DFT results

optB88-vdW gives Sc3Pt2Zn (P4/mmm) (remark: doubtful) a DOS near EF (about ±0.2 eV) of 0.577 states/eV per atom. r²SCAN predicts that MoO₃ (P2/c) has a D_calc of 4.41 g/cm^3, an energy above the lowest-energy combination of other phases of -33 meV/atom and an atomization energy per atom of 5.61 eV/atom. Measurements on MoO3 (Pnma) find a density of 4.696 g/cm³ (299 K). Measurements on MoO3 (orthorhombic, Pnma) find a cohesive energy of 2136 kJ/mol (atomization energy at 0 K). r²SCAN+U gives BiCoIrO₆ (P4₂nm) a bulk modulus divided by modulus of rigidity of 2.24, a longitudinal sound velocity vL of 5.53 km/s, a vt of 2.93 km/s, a mean sound velocity vm of 3.27 km/s, a Debye temperature (ΘD) of 428 K and a minimum lattice contribution to the thermal conductivity of 1.2 W m⁻¹ K⁻¹. r²SCAN predicts that KMgHBr₂ (P4/mmm) has an electron effective mass mn* (density of states) of 0.33 m_e, a Nc at room temperature of 4.8e+18 cm^-3, an energy difference between the first and second conduction bands of 2.79 eV, an effective mass (holes) of 0.97 m_e, a density of states effective mass of holes of 0.91 m_e and a hole effective density of states (Nv) at room temperature of 2.2e+19 cm^-3. HISS gives Cd2SeTe (R3m) a volume of 31.5 Å3/atom. r²SCAN+rVV10 gives Ba₂Ag₃US₆ (C2/m) a largest local spin moment inside an integration sphere of 1.21 μ_B. r²SCAN predicts that La₂Pd₃PtGa₂ (P3m1) (remark: metallic, and in good metals electrons carry most of the heat) has a bulk modulus divided by modulus of rigidity of 2.99, a longitudinal sound velocity vL of 3.85 km/s, a vt of 1.85 km/s, a mean sound velocity vm of 2.08 km/s, a Debye temperature (ΘD) of 226 K and a minimum lattice contribution to the thermal conductivity of 0.56 W m⁻¹ K⁻¹. r²SCAN predicts that Y₂Pd₂Ge (C2/c) has a plasma frequency ωp of 1.84 eV, an RMS Fermi velocity of 2.91 ×10⁵ m/s, a resistivity–mean free path product (ρλ) of 44.9 ×10⁻¹⁶ Ω m², an ωp,min of 1.62 eV, a ħω_p (max) of 2.01 eV and a ρ × λ (best axis) of 39.4 ×10⁻¹⁶ Ω m².